| Formula | Symmetry | Theory | Result |
|---|---|---|---|
| Ba3Sc4O9 | R-3m | DFT (r2SCAN) | conventional cell volume (hexagonal axes, Z = 3) 691.2 Å³ |
| Ti5Fe3 | No. 229 | DFT (r2SCAN) | volume of the unit cell 233.3 Å³; number of atoms in the cell 16 |
| CeAg4Bi | No. 216 | DFT (r2SCAN) | conventional cell volume (24 atoms) 531.8 Å³ |
| Zr4C3N | No. 166 | r²SCAN+rVV10 | conventional cell volume (hexagonal axes, 24 atoms) 306.7 Å³ |
| Zr3NbN4 | No. 221 | DFT (r2SCAN) | unit cell volume 93.76 Å³; number of atoms in the cell 8; volume per atom 11.72 Å³ |
| rocksalt HfC | - | DFT (r2SCAN) | volume of the conventional unit cell (Z = 4) 99.92 Å³ |
| Ca2NbSnO6 | P4/mmm | DFT (PBEsol) | unit cell volume 129.3 Å³; number of atoms in the cell 10 |
| C15 TaV2 | Fd-3m | DFT-LDA | volume of the unit cell (24 atoms) 342.6 Å³ |
| W2SSe3 | No. 156 | PBE+D3(BJ) | conventional cell volume (6 atoms) 115.3 Å³ |
| NbIrCuAl | No. 216 | PET-OMat-S+D3(BJ) (machine-learned potential) | conventional cell volume (16 atoms) 230.8 Å³ |
| Sc2TiB6 | No. 191 | DFT-LDA | unit cell volume (Z = 1) 81.61 Å³; volume per atom 9.067 Å³ |
| MgBiSbF8 | No. 8 | optB86b-vdW | unit-cell volume 309.9 Å³; number of atoms in the cell 22 |